Computed values

We ran SevenNet-l3i5 (machine-learned potential) on RhK₂F₆ (space group P-3m1, No. 164) and found that its volume of the conventional unit cell is 142.2 Å³, its number of atoms in the cell is 9 and its volume per atom is 15.80 Å³.